DFT results

Q: What does r2SCAN give for MnP-type platinum monogermanide [Pnma]?
A: The λ⟨ω²⟩ is 62.2 meV² and the ω_log (r2SCAN) is 10.6 meV.